Q: What does r2SCAN give for Sr₂NiCuN (P4/mmm)?
A: The bulk modulus B is 65 GPa.

Task: estimate the r2SCAN result for YMgSn (I4/mmm).
Answer: bulk modulus B 61 GPa

Task: estimate the r2SCAN+rVV10 result for BiCuSI₂ (P3m1).
Answer: bulk modulus B 29 GPa

Q: What does r2SCAN+rVV10 give for K2Y2ZrSe6 (C2/m)?
A: The bulk modulus B is 35 GPa.

Q: What does SevenNet-0 (machine-learned potential) give for WIn2SbO8 (Cmmm)?
A: The bulk modulus B is 177 GPa.

Q: What does PET-OMAD-S+D3(BJ) (machine-learned potential) give for Zn₄SbP₃Br₄ (Cm)?
A: The bulk modulus B is 32 GPa.

Task: estimate the r2SCAN result for NiAl₂ (I4/mmm).
Answer: bulk modulus B 125 GPa